Computed values

Calculations on the Sc-Zr-Ga compound Sc$_{5}$Zr$_{5}$Ga$_{6}$ in #38 with r²SCAN yield a mean Bader basin volume (Sc) of 12.1 Å³, a mean Bader basin volume (Zr) of 19.7 Å³ and a mean Bader basin volume (Ga) of 28.0 Å³. With r²SCAN, we obtain for CdCuAgSiS$_{4}$ in #82 a mean electron mass of 0.23 m_e. Calculations on the Zr-Co compound Zr$_{2}$Co in #140 with r²SCAN yield an elongation of the equilibrium shape of 1.04, a flatness of the equilibrium shape of 1, a mean surface energy of the equilibrium shape of 1.89 J/m², a formation energy of a 5 nm particle of 0.103 eV per atom, a sphericity of the equilibrium shape of 0.98 and a share of the equilibrium shape on {001} of 4 %. Calculations on C$_{26}$H$_{48}$N$_{2}$O$_{4}$ in #2 with r²SCAN + spin-orbit coupling yield a valence spin splitting of 0.00 meV, a valence spin splitting coefficient α of 0.00 eV Å, a conduction spin splitting of 0.00 meV and a conduction spin splitting coefficient α of 0.00 eV Å. Calculations on the sodium thallium indium bromide NaTlIn$_{2}$Br$_{4}$ in #10 with r²SCAN+rVV10 yield an electron density of states mass of 0.61 m_e, an effective density of conduction states at 300 K of 1.2e+19 per cm³, a distance to the next conduction band of 0.00 eV, a hole mass of 0.34 m_e, a hole density of states mass of 0.33 m_e and an effective density of valence states at 300 K of 4.8e+18 per cm³. With PET-OMat-S (machine-learned potential), we obtain for Y2Ni4AlSi3 in P-4m2 (+1.6% biaxial strain in the (001) plane, other dimensions held) an energy relative to the unstrained cell of 6.477 meV/atom and a mean in-plane stress, positive in tension of 4.135 GPa. Calculations on the mercury cadmium sulfide HgCd$_{3}$S$_{4}$ in #215 with r²SCAN+rVV10 yield an elastic constant (C11) of 73.4 GPa, an elastic constant (C12) of 57.3 GPa and an elastic constant (C44) of 23.5 GPa. With vdW-DF2, we obtain for the tungsten molybdenum carbide W$_{4}$MoC$_{5}$ in #38 a volume of 11.1 Å³/atom.